DFT results

BaSrHfTiO6 (space group F-43m, #216) / DFT (LDA) / cell volume V (40 atoms): 509.0 Å³
Ba2YVO6 (space group Cmc21) / DFT (r2SCAN) / cell volume V: 696.8 Å³ / number of formula units Z: 4 / volume per atom: 17.42 Å³